Pb3TeSe2 (P-3m1) was studied in vdW-DF3-opt2, where its total magnetic moment equals 0.00 μB/formula unit.
SnNi2Tm6 (Immm, #71) was studied in DFT (PBEsol) (remark: 4f moments left out), where its net magnetic moment per formula unit equals 0.00 μB.